Calculated properties

With r²SCAN+rVV10, we obtain for K3ZrSe3 (C2/m) a K 3p orbital occupancy per atom of 6.0, a DOS-weighted average of E − E_VBM over occupied K 3p states of -15.48 eV, a Zr 4d orbital occupancy per atom of 3.0, a Se 4p orbital occupancy per atom of 5.0 and a DOS-weighted average of E − E_VBM over occupied Se 4p states of -3.41 eV.

With r²SCAN+rVV10, we obtain for BaH2S8 (P-1) a Ba 5p orbital occupancy per atom of 6.0, a DOS-weighted average of E − E_VBM over occupied Ba 5p states of -12.67 eV, a H 1s orbital occupancy per atom of 0.6, a DOS-weighted average of E − E_VBM over occupied H 1s states of -5.82 eV, a S 3p orbital occupancy per atom of 4.3 and a DOS-weighted average of E − E_VBM over occupied S 3p states of -3.38 eV.

With r2SCAN meta-GGA, we obtain for Cs5OsO6 (C2/m) a Cs 5p orbital occupancy per atom of 5.9, a DOS-weighted average of E − E_VBM over occupied Cs 5p states of -9.60 eV, an Os 5d orbital occupancy per atom of 4.9, a DOS-weighted average of E − E_VBM over occupied Os 5d states of -6.05 eV, an O 2p orbital occupancy per atom of 5.0 and a DOS-weighted average of E − E_VBM over occupied O 2p states of -3.32 eV.

With r²SCAN+U, we obtain for FeHP2O7 (P21/c) an O 2p orbital occupancy per atom of 5.1 and a DOS-weighted average of E − E_VBM over occupied O 2p states of -2.99 eV.

Calculations on La3ZnAl2 (P-3m1) with r2SCAN meta-GGA yield a La 5d orbital occupancy per atom of 2.4, an occupied La 5d band centre relative to EF of -1.69 eV, a La 4f orbital occupancy per atom of 0.1, an occupied La 4f band centre relative to EF of -0.89 eV, a Zn 3d orbital occupancy per atom of 10 and an occupied Zn 3d band centre relative to EF of -7.15 eV.

Calculations on Ni4GeSb (Cmcm) with r2SCAN meta-GGA yield a Ni 3d orbital occupancy per atom of 8.9, an occupied Ni 3d band centre relative to EF of -2.10 eV, a Ge 4s orbital occupancy per atom of 1.6, an occupied Ge 4s band centre relative to EF of -9.14 eV, a Ge 4p orbital occupancy per atom of 2.9 and an occupied Ge 4p band centre relative to EF of -3.96 eV.

Calculations on La3CrIn3Ge2 (P-62m) with r2SCAN meta-GGA yield a La 5d orbital occupancy per atom of 2.2, an occupied La 5d band centre relative to EF of -2.20 eV, a La 4f orbital occupancy per atom of 0.2, an occupied La 4f band centre relative to EF of -1.54 eV, a Cr 3d orbital occupancy per atom of 4.9 and an occupied Cr 3d band centre relative to EF of -2.00 eV.

With r²SCAN+rVV10, we obtain for Ba3As2S8 (R-3m) a Ba 5p orbital occupancy per atom of 6.0, a DOS-weighted average of E − E_VBM over occupied Ba 5p states of -12.22 eV, an As 4s orbital occupancy per atom of 1.4, a DOS-weighted average of E − E_VBM over occupied As 4s states of -13.12 eV, an As 4p orbital occupancy per atom of 2.7 and a S 3p orbital occupancy per atom of 4.9.